First-principles data

At the r2SCAN meta-GGA level, LaPt2Au3 [P6/mmm] shows an interband ε2 (0.5 eV) of 78, an interband ε2 (0.75 eV) of 94, an interband ε2 (1 eV) of 58, an interband ε2 (1.25 eV) of 33, an interband ε2 (1.5 eV) of 24 and an interband ε2 (2 eV) of 18.